Simulation summary

* Heusler Ag2LiSn: GGA-PBEsol unit cell volume 280.9 Å³, number of formula units Z 4, volume per atom 17.56 Å³